We ran PBE+D3 on trigonal Al3NPAs (space group P3m1) and found that its volume of the unit cell (Z = 1) is 106.3 Å³. When hexagonal LaNiSn (space group P63/mmc) is calculated with r²SCAN (remark: doubtful: it relaxed to a cell whose proportions differ from the given one's by over 8%), the unit cell volume is 146.7 Å³ and the number of atoms in the cell is 6.